compound  symmetry  theory  result
Ba<sub>2</sub>Zr<sub>2</sub>O<sub>5</sub>  P4/mmm, #123  r2SCAN meta-GGA  unit cell volume (9 atoms) 146.9 Å³; volume per atom 16.32 Å³
Zn<sub>2</sub>SSe  I-42d, #122  r²SCAN-L  unit cell volume 339.8 Å³; number of formula units Z 4; volume per atom 21.24 Å³
Ca<sub>2</sub>ZnSn<sub>2</sub>  C2/m, #12  r2SCAN meta-GGA  conventional cell volume (Z = 4) 528.9 Å³
MgZn<sub>3</sub>O<sub>4</sub>  P3m1, #156  HSE06 hybrid DFT  unit cell volume 95.28 Å³; number of atoms in the cell 8
SnTe  Cmc2<sub>1</sub>, #36  SCAN+rVV10  unit-cell volume (Z = 4) 256.7 Å³; volume per atom 32.09 Å³
MnSbSe<sub>2</sub>Br  Pnma, #62  r²SCAN+rVV10  volume of the unit cell (20 atoms) 502.8 Å³
hcp Co  P6<sub>3</sub>/mmc, #194  DFT (PBEsol)  volume of the unit cell (2 atoms) 20.67 Å³; volume per atom 10.33 Å³
BaRe<sub>2</sub>O<sub>8</sub>  I-4, #82  r2SCAN meta-GGA  volume of the unit cell (22 atoms) 405.7 Å³
GaAs  Pnma, #62  vdW-DF3-opt2  cell volume (Z = 4) 218.3 Å³
Pt<sub>4</sub>Mg<sub>3</sub>In<sub>5</sub>  P-43m, #215  HISS  conventional cell volume 254.5 Å³; number of atoms in the cell 12
Mn<sub>2</sub>N  P6<sub>3</sub>/mmc, #194  HSE06 hybrid DFT  unit cell volume 50.85 Å³; number of formula units Z 2
In8N7Sb  P-4m2  HISS+SOC  volume of the conventional unit cell (Z = 1) 269.9 Å³; volume per atom 16.87 Å³